Calculated properties

We ran strained cells' levels (r2SCAN, without spin-orbit coupling) on HfH2S (P-3m1, no. 164) (temperature: 600, bands: hse06, carriers: electrons, doping: 19) and found that its electrons' deformation potential is 2.1 eV.

We ran strained cells' levels (r2SCAN, without spin-orbit coupling) on stannite-type CdCu2SiTe4 (temperature: 600, bands: hse06, carriers: electrons, doping: 19) and found that its electrons' deformation potential is 4.7 eV.

We ran strained cells' levels (r2SCAN, without spin-orbit coupling) on GeSiBr (P63/mmc) (temperature: 300, bands: hse06, carriers: electrons, doping: 19) and found that its electrons' deformation potential is 7.2 eV.

When Cd2Si2AsP3 (C2) is calculated with strained cells' levels (r2SCAN, without spin-orbit coupling), the electrons' deformation potential is 1.6 eV.